DFT results

Formula & Space group & System & Theory & Remark & Result \\
\hline
Sc₅IrAu₂ & Pbam, No. 55 & - & r2SCAN meta-GGA & - & reflectance at 450 nm 39 %; reflectance at 550 nm 48 %; reflectance at 633 nm 50 %; reflectance at 650 nm 50 % \\
BaAgSb & P6₃/mmc, No. 194 & hole carriers & r2SCAN with spin–orbit coupling & The undoped crystal's own electrons and holes change the coefficient by 10 μV/K or more up to 10¹⁸ per cm³ at 300 K, up to 10¹⁹ at 600 K and up to 10¹⁹ at 900 K, and the second set's often at heavier doping and lower temperature too. Those values hang on the gap, and on giving electrons and holes the same relaxation time. r2SCAN usually makes a gap too narrow. HSE06 gives these bands a gap of 0.33 eV & maximum power factor divided by relaxation time at room temperature with a Seebeck coefficient magnitude of at least 100 μV/K 1.6 ×10¹⁰ W/(m K² s); maximum power factor divided by relaxation time at 600 K with a Seebeck coefficient magnitude of at least 100 μV/K 6.1 ×10¹⁰ W/(m K² s); maximum power factor divided by relaxation time at 900 K with a Seebeck coefficient magnitude of at least 100 μV/K 16 ×10¹⁰ W/(m K² s) \\
LaCu(SO₄)₂ & P-3m1, No. 164 & - & r2SCAN meta-GGA & - & Cu NQCC (absolute value) 1.72 MHz; highest zero-field quadrupole resonance frequency of the Cu nuclei 0.859 MHz; main component Vzz of the EFG tensor at S 0.73 ×10²¹ V/m²; ηQ(S) 0.00; S NQCC (absolute value) 1.23 MHz; highest zero-field quadrupole resonance frequency of the S nuclei 0.613 MHz \\
Ag3Au2In2 & C2/m & - & r2SCAN meta-GGA & - & colour parameter L* 91; CIE 1976 a* coordinate 0.00; color parameter b* 2; CIELAB chroma 2 \\
Sc₁₁Mg₉Rh₄ & Cmmm, No. 65 & - & r2SCAN meta-GGA & - & shortest Sc–Rh bond length 2.65 Å; shortest Mg–Rh bond length 2.87 Å; shortest Sc–Mg bond length 3.01 Å \\
BeZnGe₂As₄ (110) surface & I-4, No. 82 & terminated by BeGeAs₂ over As, from the bulk band edges & r2SCAN meta-GGA & - & valence band maximum below the vacuum level 5.2 eV \\
CsGaUO2(PO4)2 & P-1 & - & r2SCAN meta-GGA & - & hull distance 0.0 meV per atom; atomization energy per atom 5.62 eV/atom; crystal density 4.23 g/cm3; E_form (SOC) -2.679 eV/atom \\
Ba₂CuP₂ & C2/m, No. 12 & - & HSE06 hybrid DFT & - & calculated band gap 0.3 eV \\
monoclinic VS₄(010) with a cubic LaAlO₃(110) overlayer & - & - & r2SCAN+rVV10 & - & work of separation W_sep 0.36 J m-2; shortest film–substrate distance 2.73 Å; interface dipole potential 0.31 eV \\
LaCoAl₄ & Pmma, No. 51 & - & r2SCAN meta-GGA & - & Co NQCC (absolute value) 17.1 MHz; highest zero-field quadrupole resonance frequency of the Co nuclei 3.65 MHz \\
Ag2BeGeTe4 & I-4 & - & r2SCAN+rVV10 & - & shear modulus 19 GPa; tensile modulus 51 GPa \\
MgZn2S3 & Imm2 & holes & HSE06 with spin–orbit coupling & - & thermopower at room temperature for a doping level of 1e+18 cm⁻³ 597 uV/K; thermopower at room temperature for a doping level of 1e+19 cm⁻³ 400 uV/K; thermopower at room temperature for a doping level of 1e+20 cm⁻³ 218 uV/K; thermopower at room temperature for a doping level of 1e+21 cm⁻³ 82 uV/K \\
VIr₂Si₃ & R3m, No. 160 & - & DFT (PBEsol) & - & atomic volume 15 Å3/atom \\
Sc₂Hf₃N₄ & P-3m1, No. 164 & - & r2SCAN meta-GGA & - & bulk modulus K 213 GPa \\
RbNaScCl5 & C2/c & - & r2SCAN+rVV10 & - & effective mass of electrons 3.40 m_e \\
A-type dysprosium(III) oxide & - & Liᵢ defect, in the growth limit that most favours this defect & r2SCAN with HSE06 band edges & further charges may be stable & energy of formation for net charge +1 with the electron chemical potential at the VBM -2.66 eV \\